Computed values

formula; space group; theory; result
monoclinic LuO8Ta2Y; P2; SCAN; "conventional cell volume 143.6 Å³; number of atoms in the cell 12"
Cu7Si; Fm-3m; HSE06; "conventional cell volume 382.0 Å³; number of atoms in the cell 32"
tetragonal CoIn2; I4/mcm; PBEsol; conventional cell volume (12 atoms) 219.0 Å³
orthorhombic CuPdRhSc; Pmmm; r2SCAN; "conventional cell volume 58.51 Å³; number of formula units Z 1"